Computed values

SrSiO3 (space group Pm-3m, No. 221), -1.5% [110] uniaxial strain by HSE06+BSE → n(589 nm) with excitonic effects 1.988; vs observed: unstrained SrSiO3 (monoclinic): refractive index = 1.599 (at 589 nm, smaller of two listed indices)